First-principles data

Formula & Space group & Functional & Result \\
\hline
RbNa2CrH6 & Pnnm, orthorhombic & HSE06 & calculated direct band gap 4.00 eV \\
SrNbWO6 & Pmn21 & r²SCAN & calculated band gap Eg 0.0 eV \\